Calculated properties

Crystal, Symmetry, Case, Theory, Result
Au2Ba, P6/mmm, in the unit cell of BaGe2, SOGGA11, elastic constant C33 45.75 GPa; elastic constant C44 10.71 GPa; Poisson's ratio (Hill average) 0.435
Al4Ca2Sr, Immm, -, DFT-r2SCAN, unscreened plasma energy of free electrons 4.29 eV; least unscreened plasma energy over polarisations 2.54 eV; lowest plasmon 11.87 eV; plasmonic quality −ε1/ε2 at 633 nm 0.47; sunlight absorbed by an opaque piece 41 %; daylight through a 10 nm film 33 %